Q: What does SevenNet-l3i5 (machine-learned potential) give for GaAlCo4Fe2 [P4/nmm, no. 129]?
A: The unit cell volume is 187.1 Å³ and the number of formula units Z is 2.

Q: What does r²SCAN give for WS3 [Pm-3m]?
A: The unit cell volume (4 atoms) is 101.6 Å³.